Simulation summary

CuGePS (R3m), negative charge carriers (e⁻) | HSE06 + SOC | highest power factor over relaxation time (300 K): 12 ×10¹⁰ W/(m K² s) | highest power factor over relaxation time (600 K): 39 ×10¹⁰ W/(m K² s) | highest power factor over relaxation time (900 K): 82 ×10¹⁰ W/(m K² s)